First-principles data

HfZrO4 (P21), As on O's site, site 2a at 0.43 0.14 0.37 by DD-RSH-CAM (remark: further charges may be stable) -> (+1/+3) charge transition level above the VBM 3.23 eV, (+1/+3) charge transition level below the CBM 3.51 eV, (-1/+1) charge transition level above the VBM 3.91 eV, (-1/+1) charge transition level below the CBM 2.82 eV
CsLuMo2O8 (P-3m1) by DFT-r2SCAN -> E_f -2.62 eV per atom
La2Ag3AuZn4 (P-4m2) by DFT-r2SCAN -> ε2^inter(3 eV) 4.6, ε2^inter(5 eV) 6.6
stannite copper cadmium tin sulfide (I-42m, no. 121), Cu hopping between interstitial positions, ion charge: 1, path: the easiest that leads in all three directions by r2SCAN on a learned potential's paths -> 3D migration barrier 0.20 eV
tetragonal Y2BiO2 (I4/mmm, no. 139), Y-site Re (Re_Y), 1 of 10 replaced by r2SCAN+D3(BJ)-ATM -> density of states within about 0.4 eV of the Fermi energy 0.194 states/eV per atom, spin polarization near the Fermi level -16.01 %, net spin magnetic moment per cell 1.054 μB, largest on-site spin moment 0.730 μB
BaMg5Au3 (Cmcm), (131) surface by DFT-r2SCAN -> surface energy σ 0.78 J/m^2
tetragonal Ag4AuO4 (I4/m, no. 87) by DFT-r2SCAN -> mean Bader effective charge QB of Ag 0.70 e, mean Bader effective charge QB of Au 1.00 e, mean Bader effective charge QB of O -0.95 e
cubic Ba2TiRuO6 (Fm-3m, no. 225) by DFT-r2SCAN -> Js 0.18 T, spin polarization ratio at the Fermi level -100 %